r²SCAN+rVV10 predicts that TaRb₃Te₃Se in R3m, rhombohedral has a V/N of 41 Å³ per atom.